Computed values

r²SCAN gives MoCr2Ni9 (P4/mmm) a magnetic polarization J of 0.54 T and a spin polarization ratio at the Fermi level of 88 %.
r2SCAN+U gives Rb2TlNpCl6 (P21/c) a magnetic polarization J of 0.13 T.
r²SCAN predicts that Yb2O2Se (P-3m1) has a magnetic polarization J of 0.25 T and a spin polarization ratio at the Fermi level of -84 %.
r2SCAN+U gives CsRb2Mo3F12 (R-3m) a magnetic polarization J of 0.31 T.
r²SCAN predicts that YbRuGe (P4/nmm) has a magnetic polarization J of 0.039 T and a spin polarization ratio at the Fermi level of -66 %.
r²SCAN predicts that CaRhP2O7 (Imma) has a magnetic polarization J of 0.026 T and a spin polarization ratio at the Fermi level of -81 %.
r²SCAN predicts that MgCr2SnSe6 (R3) has a magnetic polarization J of 0.32 T.
r²SCAN gives LaZr2Co9 (R-3m) a magnetic polarization J of 0.80 T and a spin polarization ratio at the Fermi level of -39 %.
r²SCAN gives FeIr8 (I4/mmm) a magnetic polarization J of 0.17 T and a spin polarization ratio at the Fermi level of 17 %.
r²SCAN predicts that Cu6NiGeS8 (F-43m) has a magnetic polarization J of 0.034 T and a spin polarization ratio at the Fermi level of -7 %.
r2SCAN+U gives Na2InUCl8 (P2/m) a magnetic polarization J of 0.11 T.
r²SCAN predicts that V5W4Mn (P4/mmm) has a magnetic polarization J of 0.020 T and a spin polarization ratio at the Fermi level of 2 %.
r2SCAN+U predicts that CdV3O7 (Pnma) has a magnetic polarization J of 0.25 T.
r²SCAN predicts that EuMoO4Br (P-1) has a magnetic polarization J of 0.55 T and a spin polarization ratio at the Fermi level of 85 %.
r²SCAN gives VMnFeIr (F-43m) a magnetic polarization J of 1.11 T and a spin polarization ratio at the Fermi level of 4 %.
r2SCAN+rVV10 gives CuNpCl5 (C2/c) a magnetic polarization J of 0.18 T.